BiLi5O (#19) by r²SCAN => unit cell volume 427.3 Å³, number of atoms in the cell 28, volume per atom 15.26 Å³